compound; symmetry; system; theory; remark; result
HfNb₅; C2/m, #12; -1.5% [100] uniaxial strain, lateral dimensions fixed; DFT-PBEsol; -; lowest zone-center optical phonon frequency (negative if imaginary) 96.05 1/cm
BeSi₂CN₂; I-4m2, #119; -; r²SCAN+rVV10; -; "density 3.26 g/cm^3; ΔE vs. competing phases 50 meV atom⁻¹; cohesive energy (E_coh) 6.17 eV per atom"
Rh₁₂BaP₆; R-3m, #166; -; DFT-r2SCAN; -; ρλ figure of merit along the worst transport axis 22.9 ×10⁻¹⁶ Ω m²
FePd2Pt8; C2/m; -; DFT-r2SCAN; -; g(EF) 1.00 per eV per atom
TeSe₂; P2₁, #4; conduction-band electrons; HSE06 + spin-orbit coupling; -; "Seebeck coefficient α for a doping density of 1e+18/cm³ at 900 K -674 uV/K; Seebeck coefficient α for a doping density of 1e+19/cm³ at 900 K -482 uV/K; Seebeck coefficient α for a doping density of 1e+20/cm³ at 900 K -288 uV/K; Seebeck coefficient α for a doping density of 1e+21/cm³ at 900 K -116 uV/K"
amorphous Sn-Hf-In-O (cation ratio Sn:Hf:In = 59:29:12); -; -; r²SCAN+rVV10; a learned potential made the glass; "density 7.456 g/cm^3; Young modulus 138.215 GPa; average coordination number of the cations 6.084; bond length averaged over all bonds 2.096 Å; per-atom formation energy -2.320 eV per atom"
Ru₄Zr₃Sb; R-3m, #166; (0001) facet, half a plane of Sb termination above Ru; DFT-r2SCAN; -; half the trace of the surface stress tensor (tensile positive) 1.0 N/m
C₁₂H₁₄Br₂CdN₂; P2₁/c, #14; -; r²SCAN+rVV10; -; "convex hull distance ΔE_hull 147 meV atom⁻¹; cohesive energy (E_coh) 4.65 eV per atom; density 2.29 g/cm^3"
Ni₂PbF₉; C2, #5; -; r²SCAN+U; -; net spin moment 0.00 Bohr magnetons per atom
Hf5ZrO6; P-6; +3% shear strain between [1-100] and [0001]; N12; -; "electronic density of states near the Fermi level (within about 0.4 eV) 0.057 states/eV per atom; energy relative to the unstrained structure 5.079 meV atom⁻¹; shear stress σs 4.475 GPa"
OsFrF₆; R-3, #148; -; DFT-HSE06; -; E_form -2.30 eV per atom
VNi4Ga3; P4/mmm; -; DFT-r2SCAN; -; E_form -0.31 eV per atom
Zr₂InN₃; P2₁/m, #11; -; DFT-r2SCAN; -; volume per atom 15.7 A^3/atom
Zn₃Ni; Pm-3m, #221; -; DFT-r2SCAN; -; "bare Drude plasma energy 8.20 eV; first (lowest) plasmon energy 13.66 eV; solar absorptance at zero transmittance 31 %; luminous transmittance T_lum for a 10 nm thin film 29 %; average imaginary part of the interband relative permittivity (800–2500 nm) 6.6"
Fm-3m Li2O(111) on R-3c Ga2O3(0001); -; -; r²SCAN+rVV10; -; "work of separation 1.65 J/m^2; shortest interatomic distance across the interface 1.89 Å; interface dipole -1.89 eV"
Pd₁₃Te₃; Fd-3m, #227; -; DFT-r2SCAN; -; bulk modulus K 148 GPa
NaAg2ZnF6; P21/c; -; DFT-r2SCAN; -; "principal component of the electric field gradient at the zinc site 3.90 ×10²¹ V/m²; asymmetry parameter of the electric field gradient at Zn 0.39; abs(CQ) for Zn 11.5 MHz; highest NQR transition frequency for Zn 3.36 MHz"
film of Nb₃Al₂C (110) (P4₁32) on InP (110) (F-43m); -; -; r²SCAN+rVV10 with HSE06 band edges; this method failed a lab check: a barrier's change between two metals on one substrate; "Ec − EF at the interface 0.45 eV; EF − Ev at the interface 0.93 eV"
Ni₅Co; Cmmm, #65; -; DFT-r2SCAN; -; E_form 0.00 eV per atom
InGa3P2As2; R3m; neutral Ga-on-P antisite (site 3 of 4), 48-atom cell; DFT-PBEsol; doubtful: it relaxed to a cell whose proportions differ from the given one's by over 8%; "net spin magnetic moment per cell 0.527 Bohr magnetons; largest local magnetic moment (spin contribution) 0.056 Bohr magnetons"
V3Pt on GaN(000-1); -; -; DFT-r2SCAN; -; interface energy 1.39 J/m^2
Y2CoAl3; R-3m; -; DFT-r2SCAN; -; "average partial charge on yttrium by Bader partitioning 1.44 e; average partial charge on cobalt by Bader partitioning -1.27 e; average partial charge on aluminum by Bader partitioning -0.54 e"
Ba2NH; R-3m; (10-11) surface, ending in half a plane of H over Ba, from the bulk band edges; DFT-HSE06; -; CBM depth below vacuum 0.42 eV
C₁₂H₈Cu₂N₄S₃; P2/c, #13; -; r²SCAN+rVV10; -; "DOS effective mass m*_DOS (holes) 5.9 m0; effective density of states at the valence band edge at 300 K 3.6e+20 cm^-3; splitting of the top two valence bands 0.00 eV"
Mo₂CaO₇; P2₁, #4; conduction-band electrons; HSE06 + spin-orbit coupling; The electrons are so heavy that they may hop rather than move in bands, which the calculation assumes; "Seebeck coefficient α for a doping density of 1e+18/cm³ at 900 K -816 uV/K; Seebeck coefficient α for a doping density of 1e+19/cm³ at 900 K -617 uV/K; Seebeck coefficient α for a doping density of 1e+20/cm³ at 900 K -419 uV/K; Seebeck coefficient α for a doping density of 1e+21/cm³ at 900 K -218 uV/K"
Cr₄Sc₂Si₃C₃; C2/c, #15; -; DFT-r2SCAN; -; occupied C 2p band center relative to the Fermi level -4.23 eV
SrLi₂SiO₄; I-42m, #121; -; DFT-HSE06; -; calculated Eg 6.94 eV
Pt₅MnSb; P4/mmm, #123; -; DFT-r2SCAN; -; "bare Drude plasma energy 4.96 eV; first (lowest) plasmon energy 21.86 eV; plasmonic figure of merit −ε′/ε″ at 633 nm 0.16; solar absorptance at zero transmittance 36 %; luminous transmittance T_lum for a 10 nm thin film 14 %; width of the hyperbolic frequency range 0.00 eV"
AlSr₂BaO₄F; I4/mcm, #140; (110) biaxial strain, ε∥ = -2.4%, ε⊥ = 0; DFT-HSE06; -; "calculated lowest direct bandgap 6.291 eV; orientationally averaged effective hole mass (harmonic average) 1.691 m0; energy relative to the unstrained structure 13.75 meV atom⁻¹; average in-plane normal stress (+ tensile, − compressive) -6.563 GPa"
amorphous B-Al-Si-O (cation ratio B:Al:Si = 41:40:19); -; -; r²SCAN with HSE06's shift; a learned potential made the glass; "calculated Tauc band gap 6.872 eV; refractive index at a wavelength of 633 nm 1.550"
VCrScSe₄; Cm, #8; -; DFT-r2SCAN; -; net spin moment 0.00 Bohr magnetons per atom
ThHfI₈; I-4m2, #119; -; DFT-HSE06; -; "density 6.111 g/cm^3; mean NN distance 2.993 Å; length of lattice vector a 9.433 Å; c-axis lattice parameter 8.708 Å; first-shell ⟨d⟩ at the I site 3.233 Å"